Calculated properties

| compound | symmetry | case | method | remark | result |
|---|---|---|---|---|---|
| Na6CdCl8 | Fm-3m | - | HSE06 | - | theoretical Eg (direct) 5.60 eV |
| CsB7O10(OH)2 | C2/c | - | r²SCAN | - | E above hull 0.0 meV per atom; cohesive energy per atom 6.15 eV/atom; mass per unit volume 2.58 g/cm3 |
| CaAl3 | Cmcm | - | r²SCAN | - | atomic volume 22.0 Å^3/atom |
| PbCrSbO6 | P-31c | - | r2SCAN+U | - | average QTAIM charge of Pb 2.22 e; average QTAIM charge of Cr 1.91 e; average QTAIM charge of Sb 3.07 e; average QTAIM charge of O -1.20 e |
| Lu2O2(O2) | C2/m | at 600 kelvin | r²SCAN | - | lattice contribution to the thermal conductivity 9.2 W/mK; kL (no isotope scattering) 9.2 W/mK; κph with boundary scattering for 100 nm grains 6.4 W/mK; phononic thermal diffusivity 2.9 mm²/s; volumetric specific heat at constant volume 3.19 MJ/(m³ K); anharmonic phonon linewidth as a percentage of phonon frequency (weighted by heat capacity) 2.7 |
| MnGa4O8 | C2/m | at 600 kelvin | r2SCAN+U | - | frequency at 50% cumulative lattice thermal conductivity for 100 nm grains 111 cm^-1; frequency at 90% cumulative lattice thermal conductivity for 100 nm grains 287 cm^-1 |
| Li5Fe4CoAs5 | P4/n | - | r²SCAN | - | net spin moment 0.00 μ_B/atom |
| AuLiCuPSe4 | I-4 | uniaxially strained by +1.5% along [001], zero transverse strain | r²SCAN | without LO-TO splitting | ω_max(Γ) 379 cm^-1 |
| R-3m LiPb(11-20) on Fm-3m LiBr(100), fit 2 | - | - | r2SCAN+rVV10 with HSE06 band edges | this method failed a lab check: a barrier's change between two metals on one substrate | Ec − EF at the interface 2.39 eV; EF − Ev at the interface 3.74 eV |
| Ca12Bi4PN3 | Im-3m | - | r2SCAN+rVV10 | - | 2p orbital population per N atom (occupied states) 4.9; occupied N 2p band centre relative to the VBM -2.07 eV |
| BaSr2As4 | Fdd2 | at 600 K | r2SCAN+rVV10 | - | frequency at 50% cumulative lattice thermal conductivity for 100 nm grains 36 cm^-1; frequency at 90% cumulative lattice thermal conductivity for 100 nm grains 84 cm^-1 |
| amorphous Ga46Zn37W17 oxide | - | - | r2SCAN+rVV10 | a learned potential made the glass | average Born effective charge of Ga 3.00 e; average Born effective charge of O -1.95 e; average Born effective charge of W 5.26 e; average Born effective charge of Zn 2.22 e |
| ZnPtRh2O6 | Cmmm | - | HSE06 | - | largest sphere-integrated Rh moment magnitude 0.31 Bohr magnetons; largest sphere-integrated Pt moment magnitude 0.28 Bohr magnetons; largest sphere-integrated O moment magnitude 0.11 Bohr magnetons |
| CaMg6La | P-6m2 | - | PBEsol | - | bulk modulus B 33 GPa |
| Ga3BP4 | Amm2 | - | PET-MAD-S 1.6 (machine-learned potential) | without LO-TO splitting | ω_max(Γ) 601 cm^-1 |
| MgRh2Zn2 | C2/m | - | r²SCAN | - | product of resistivity and electron mean free path along the least favourable axis 14.3 ×10⁻¹⁶ Ω m² |